{"compound": "AuNi3", "space_group": "C2/m", "method": "EAM (force field)", "unit-cell volume [Å³]": 99.64, "number of formula units Z": 2}
{"compound": "CdZr", "space_group": "P4/nmm", "method": "DFT (PBEsol)", "unit-cell volume [Å³]": 84.48, "number of formula units Z": 2}
{"compound": "Al3RhIr2Hf3", "space_group": "P-62m", "method": "r²SCAN+rVV10", "unit-cell volume (Z = 1) [Å³]": 151.0}
{"compound": "Mn3Nb2Ti3", "space_group": "Immm", "method": "DFT (r2SCAN)", "unit-cell volume (Z = 2) [Å³]": 246.6}
{"compound": "In3Mg4Ge", "space_group": "P4/mmm", "method": "MS1", "unit-cell volume (Z = 1) [Å³]": 173.6}
{"compound": "SnCdAg2Te4", "space_group": "I-42m", "method": "DFT (PBEsol)", "unit-cell volume (16 atoms) [Å³]": 525.2, "volume per atom [Å³]": 32.82}
{"compound": "PtPbBr6", "space_group": "P4_2/m", "method": "r²SCAN+rVV10", "unit-cell volume [Å³]": 481.3, "number of formula units Z": 2, "volume per atom [Å³]": 30.08}
{"compound": "ZnIrMg2Ba", "space_group": "P4/mmm", "method": "DFT (r2SCAN)", "unit-cell volume [Å³]": 127.3, "number of atoms in the cell": 5}
{"compound": "Co2V3", "space_group": "C2/c", "method": "DFT (r2SCAN)", "unit-cell volume [Å³]": 238.4, "number of atoms in the cell": 20}
{"compound": "Hf3Co2Si4", "space_group": "C2/m", "method": "DFT (PBEsol)", "unit-cell volume (18 atoms) [Å³]": 263.6}
{"compound": "Mg2SiSe4", "space_group": "P-3m1", "method": "DFT (PBEsol)", "unit-cell volume (Z = 2) [Å³]": 322.5}
{"compound": "AlGaBeSe4", "space_group": "I-4", "method": "r²SCAN+D3(BJ)", "unit-cell volume (Z = 2) [Å³]": 309.0}